DFT results

The (01-1) surface of Ni8GeSi7 (P-1) (ending in Si over Ni, Si and Ni) was studied in r²SCAN, where its surface energy equals 1.8 J/m². Within r²SCAN, the (100) surface of Ca3Pb2Ga2SiO12 (I41/acd) (remark: may be polar) is found to have a surface energy of 1.4 J/m². The (111) facet of Ni7Ir (Fm-3m) was studied in r²SCAN, where its surface energy equals 2.1 J/m². Within r²SCAN, the (100) surface of Sr8Al7 (P213) (ending in Sr over Sr and 2 Sr) is found to have a surface energy of 0.6 J/m². Within r2SCAN+U+rVV10, the (102) facet of NaCrF6 (Pnma) is found to have a surface energy of 0.3 J/m². Within r²SCAN, the (111) facet of Hf3SnO8 (P2) is found to have a surface energy of 1.5 J/m². The (102) surface of NdCuBi2 (P4/nmm) was studied in r2SCAN+rVV10, where its surface energy equals 0.9 J/m². Within r2SCAN+rVV10, the (10-10) facet of La5Bi3 (P63/mcm) (terminated by Bi over La) is found to have a surface energy of 0.9 J/m².